{"compound": "Cs3Au3P2", "space_group": "R-3m, No. 166", "method": "r²SCAN", "density [g/cm³]": 6.68, "cohesive energy [eV/atom]": 3.00}